* Li3Sb [Pm-3n, cubic]: PBE unit-cell volume (Z = 2) 143.7 Å³
* calcite-type InBO3: MACE-MPA-0 (machine-learned potential) unit cell volume (hexagonal axes, 30 atoms) 326.6 Å³
* Sc6MnNi [P2_1/m, monoclinic]: r2SCAN conventional cell volume (16 atoms) 339.8 Å³, volume per atom 21.24 Å³
* Nd2CoO4 [Fmmm, orthorhombic]: MACE-MPA-0 (machine-learned potential) (remark: not the ground state) conventional cell volume (28 atoms) 369.6 Å³